First-principles data

Calculations on a complex of Cl at the O position and S at the O position (ClO–SO) in monoclinic gallium oxide with HSE06 yield a metastable (4+/3+) charge transition level above the VBM of 0.36 eV, a metastable (4+/3+) charge transition level below the CBM of 3.83 eV, a metastable (3+/2+) charge transition level above the VBM of 1.89 eV, a metastable (3+/2+) charge transition level below the CBM of 2.30 eV, a metastable (2+/+) charge transition level above the VBM of 0.79 eV and a metastable (2+/+) charge transition level below the CBM of 3.40 eV.
Calculations on LaCuNb2O7Cl in Pbam with r2SCAN yield a V/N of 14.8 Å3/atom.
With r2SCAN, we obtain for calcium bismuth oxide (CaBi$_3$O$_6$) in R-3 an abs. cross section per particle volume (small sphere in water, 400–700 nm) of 5.5 μm²/μm³ and an abs. cross section per particle volume (small sphere in water, 700–1350 nm) of 13 μm²/μm³.
With r²SCAN+U, we obtain for magnesium nickel oxide (Mg$_7$NiO$_8$) in P4/mmm a largest site-resolved magnetic moment of 1.66 Bohr magnetons, a saturation magnetization of 0.00 T and a ferromagnetic stabilization energy relative to the lowest competing magnetic order of -84 meV per magnetic atom.